First-principles data

crystal & space group & case & method & remark & result \\
\hline
Pt$_8$RuFe$_2$ & C2/m & - & r2SCAN & - & principal EFG component V$_{zz}$ at the Fe site -0.73 ×10²¹ V/m²; EFG asymmetry parameter η at the Fe site 0.60; principal EFG component V$_{zz}$ at the Ru site 2.21 ×10²¹ V/m²; abs(C$_Q$) for Ru 24.6 MHz; highest-frequency Ru NQR line 7.29 MHz \\
CsYBeTe3 & Cmcm & - & r2SCAN+rVV10 shifted to the HSE06 gap & - & refractive index n$_a$ at 589 nm 3.06; refractive index along the b axis at 589 nm 2.54; index of refraction along c at a wavelength of 589 nm 2.75 \\
BeHg$_2$Te$_3$ & Cmc2$_1$ & - & HSE06 + spin-orbit coupling & - & intrinsic thermopower at 600 K -514 μV K⁻¹; intrinsic thermopower at 900 K -351 μV K⁻¹ \\
pseudobrookite-type TiGa$_2$O$_5$ & - & negative charge carriers (e⁻) & HSE06 + spin-orbit coupling & - & peak thermoelectric power factor per relaxation time at 300 K 5.2 ×10¹⁰ W/(m K² s); peak thermoelectric power factor per relaxation time at 600 K 17 ×10¹⁰ W/(m K² s); peak thermoelectric power factor per relaxation time at 900 K 28 ×10¹⁰ W/(m K² s) \\
InRhAu$_2$ & I$\bar{4}$m2 & - & r2SCAN & - & R(450 nm) 45 %; R(550 nm) 50 %; R(633 nm) 51 %; R(650 nm) 51 % \\
NpH2 & Fm-3m & La substituting for Np, 1 in 8 & PBEsol & not the ground state & substitution energy -1.6 eV \\
Bi$_2$TlCs$_2$ & C2/c & - & r2SCAN+rVV10 & - & shortest Tl–Bi distance 3.14 angstrom; shortest Cs–Bi distance 3.89 angstrom \\
Ga$_4$SrTe$_7$ & Pmn2$_1$ & - & r2SCAN + spin-orbit coupling & - & spin splitting of the valence band 0.00 meV; VB spin-splitting coefficient α 0.09 eV Å; spin splitting of the conduction band 28 meV \\
AlInCu$_2$S$_4$ & I$\bar{4}$2m & - & r2SCAN & - & number of 3p electrons per sulfur atom in filled states 4.8; occupied S 3p band center relative to the valence band maximum -4.21 eV \\
Co2Si on InAlAs2(001) & - & - & r2SCAN with HSE06 band edges & this method failed a lab check: a barrier's change between two contacts on one III–V crystal; this method failed a lab check: a barrier's change between two nitrides or other such compounds on Si or Ge & E$_c$ − E$_F$ at the interface 0.63 eV; E$_F$ − E$_v$ at the interface 0.73 eV \\
Pt$_2$Rh$_3$Mo$_3$ & Pmmm & - & r2SCAN & - & partial DOS of Mo 4d states at E$_F$ per eV and Mo atom 1.02; partial DOS of Rh 4d states at E$_F$ per eV and Rh atom 0.68; partial DOS of Pt 5d states at E$_F$ per eV and Pt atom 0.38 \\
Pd$_2$Te & P6$_3$/mmc & - & PBEsol & - & E$_{form}$ -0.2 eV/atom \\
V$_2$TaSe$_4$S$_2$ & P3m1 & - & r2SCAN+rVV10 & - & principal EFG component V$_{zz}$ at the Ta site -16.1 ×10²¹ V/m²; EFG asymmetry parameter η at the Ta site 0.00; abs(C$_Q$) for Ta 1231 MHz; highest-frequency Ta NQR line 264 MHz \\
amorphous Zn$_{0.69}$Mg$_{0.17}$In$_{0.14}$O$_{1.07}$ & - & - & r2SCAN with HSE06's shift & a learned potential made the glass & refractive index (633 nm) 2.031 \\
Zn$_4$Ca$_3$P$_2$ & P$\bar{6}$2m & - & r2SCAN & - & imaginary dielectric function ε$_2$ (interband only) at 0.5 eV 3.7; imaginary dielectric function ε$_2$ (interband only) at 0.75 eV 6.7; imaginary dielectric function ε$_2$ (interband only) at 1 eV 2.7; imaginary dielectric function ε$_2$ (interband only) at 1.25 eV 7.8; imaginary dielectric function ε$_2$ (interband only) at 1.5 eV 13; imaginary dielectric function ε$_2$ (interband only) at 2 eV 15 \\
AgPt$_2$PdMg$_4$ & R$\bar{3}$m & - & r2SCAN & - & incompressibility 108 GPa \\
C$_{13}$H$_{15}$O$_4$P & P2$_1$ & - & r2SCAN+rVV10 & - & modulus of rigidity 5.9 GPa; Young's modulus 15.6 GPa; Poisson's ratio 0.33; ρ$_{calc}$ 1.49 g/cm^3; bulk modulus under hydrostatic loading 13.5 GPa; universal anisotropy index A^U 1.8 \\
amorphous silicon aluminum oxynitride (Si$_{0.78}$Al$_{0.22}$O$_{1.351}$N$_{0.359}$) & - & - & r2SCAN+rVV10 & a learned potential made the glass & glass-limit thermal conductivity at 300 K from Cahill's formula 1.3 W/(m·K); Cahill–Pohl κ$_{min}$ in the high-temperature limit 1.6 W/(m·K); v$_L$ 7.26 km/s; transverse acoustic velocity 4.22 km/s \\
Pt$_3$Fr$_2$Te$_4$ & Fmmm & - & r2SCAN+rVV10 shifted to the HSE06 gap & - & refractive index n$_a$ at 589 nm 3.39; refractive index along the b axis at 589 nm 3.57; index of refraction along c at a wavelength of 589 nm 3.54 \\
Ga$_2$Cd & I4/mmm & - & PBEsol & - & incompressibility 59 GPa \\
RhLaAs$_2$ & Cmcm & - & r2SCAN & - & mean atomic volume 21 Å³/atom \\
GaCdAsS & Pmn2$_1$ & - & r2SCAN & - & incompressibility 65 GPa \\
alpha-Al2O3 & R-3c & Cl on O's site next to Zr on Al's site & HSE06 & Cl_O–Zr_Al(-1) has rearranged away from the named sites; the host may rearrange around Cl_O–Zr_Al(-1); Cl_O–Zr_Al(-2) has rearranged away from the named sites; the host may rearrange around Cl_O–Zr_Al(-2) & (-2/-1) charge transition level above the VBM 8.00 eV; (-2/-1) charge transition level below the CBM 0.10 eV \\
AlGaCu$_2$O$_4$ & P$\bar{3}$m1 & at 8 GPa & PBEsol & - & mean atomic volume 10 Å³/atom \\
CdNiZr & Cmcm & - & r2SCAN & - & 400–700 nm absorption cross section per volume of a sphere in water in the small-particle limit 14 μm²/μm³; 700–1350 nm absorption cross section per volume of a sphere in water in the small-particle limit 4.7 μm²/μm³ \\
vanadium(IV) carbonate (V(CO$_3$)$_2$) & P2$_1$/c & 300 K & r2SCAN+U & - & phonon frequency below which 50% of the heat is carried 78 cm^-1; phonon frequency below which 90% of the heat is carried 237 cm^-1 \\
TlBiF$_6$ & R$\bar{3}$ & (10$\bar{1}$0) plane strained biaxially by +2.4% & PBEsol & - & lowest q = 0 optical phonon frequency ν$_{opt}$ (minus sign if imaginary) 56.44 cm^-1; mean clamped-ion dielectric constant 3.119; mean long-wavelength refractive index 1.766 \\
Co3NiAlGe3 & R3 & - & r2SCAN & - & elastic stiffness C15 7.0 GPa \\
UCsSeS & R3m & - & HSE06 & - & computed E$_{gap}$ 0.6 eV \\
Al$_5$Pd & I4/mcm & - & r2SCAN & - & number of 4d electrons per palladium atom in filled states 9.3; mean energy of the filled palladium 4d states measured from the Fermi level -5.06 eV; number of 3p electrons per aluminum atom in filled states 2.1; mean energy of the filled aluminum 3p states measured from the Fermi level -4.03 eV \\
CdSrOSe & P6$_3$mc & - & r2SCAN & - & ρ$_{calc}$ 5.299 g/cm^3; average nearest-neighbor distance 2.343 angstrom; unit-cell edge length a 4.127 angstrom; lattice constant c 12.53 angstrom; average distance from the Sr site to its 3 nearest neighbors 2.475 angstrom \\
Ga$_4$Cu$_2$Mg$_3$ & C2/m & - & r2SCAN & - & density of states at the Fermi level 0.28 per eV per atom \\